Calculated properties

Crystal & Symmetry & Functional & Result \\
\hline
MgRuAs & P-62m & LDA & unit cell volume (9 atoms) 137.5 Å³ \\
OsTeSe & P21/c & r2SCAN+rVV10 & unit cell volume 240.1 Å³; number of formula units Z 4 \\